Crystal	Space group	Case	Method	Remark	Result
Ga (010) bonded to ZrN (001)	-	-	r2SCAN+rVV10	-	work of separation 1.69 J/m²; work of adhesion (at most twice the metal's surface energy) 1.69 J/m²; contact angle 73.9 degrees; spacing 2.46 Å
C₁₃H₁₄Cl₂SiZr	P1̄, no. 2	-	r2SCAN+rVV10 shifted to the HSE06 gap	-	refractive index at 589 nm (at 15° from b) 1.87; refractive index at 589 nm (at 33° from a) 1.88; refractive index at 589 nm (at 26° from c) 1.89
6H-perovskite Ba₃MgSb₂O₉ (101̄2)	-	terminated by 2 O, with a half layer of Ba₄O₂, O, Sb and BaO beneath, from the bulk band edges	r2SCAN	-	surface ionization energy 5.84 eV
Ba4CaF10	I4/m	electrons	HSE06 + SOC	-	Seebeck coefficient at 300 K (doping 1e+18 per cm³) -411 μV/K; Seebeck coefficient at 300 K (doping 1e+19 per cm³) -219 μV/K; Seebeck coefficient at 300 K (doping 1e+20 per cm³) -72 μV/K; Seebeck coefficient at 300 K (doping 1e+21 per cm³) -26 μV/K
HP3-SiS₂	-	aluminum at the silicon position, in the growth that favours it most	r2SCAN with HSE06 band edges	further charges may be stable	formation energy with Fermi level at valence band top (charge +2) 1.25 eV; formation energy with Fermi level at valence band top (charge +1) 1.35 eV; formation energy with Fermi level at valence band top (charge 0) 1.18 eV; formation energy with Fermi level at valence band top (charge -1) 2.12 eV
Fr₂YCuCl₆	Fm3̄m, no. 225	-	HSE06	-	theoretical least direct gap 4.60 eV; theoretical band gap with spin-orbit coupling 4.41 eV; theoretical least direct gap with spin-orbit coupling 4.57 eV
α-Ga₂O₃ (0001) covered by Zr₂Ni	-	-	r2SCAN with HSE06 band edges	this method failed its lab check	electron barrier 0.19 eV; hole barrier 4.43 eV
Ca2GaNbO6	C2/m	(111) surface, ending in half a plane of O over half a plane of O and O	r2SCAN	-	filled surface states above valence top 0.39 eV; tensile surface stress averaged over directions 0.4 N/m
Li₂La₂Si₃	Cmcm, no. 63	-	r2SCAN	-	theoretical band gap 0.00 eV
NiMnCl₄	P2/m, no. 10	-	r2SCAN+U+rVV10	-	Curie Weiss temperature -3.5 K
TmPd₂Sn	Fm3̄m, no. 225	-	r2SCAN	-	nearest neighbours (Pd–Sn) 2.89 Å; nearest neighbours (Tm–Pd) 2.89 Å
ZrPd₁₂Bi₃	P4/mmm, no. 123	neutral palladium vacancy defect (site 1 of 5), 32-atom cell, from the pure elements	r2SCAN-L	doubtful: it includes the strain energy of another functional's geometry	formation energy 1.88 eV